Calculated properties

Q: What does r2SCAN+rVV10 give for Li2HgBi (F-43m)?
A: The volume of the unit cell is 359.0 Å³ and the number of formula units Z is 4.

Task: estimate the DFT (PBEsol) result for HfRu2Si2 (I4/mmm).
Answer: volume of the conventional unit cell (10 atoms) 151.7 Å³

Q: What does PET-MAD-S 1.6 (machine-learned potential) give for PbF3 (I4/mmm, No. 139)?
A: The unit cell volume (Z = 4) is 369.1 Å³.

Task: estimate the DFT (PBEsol) result for In3AlP2Sb2 (R3m).
Answer: cell volume V (hexagonal axes) 682.9 Å³ and number of formula units Z 3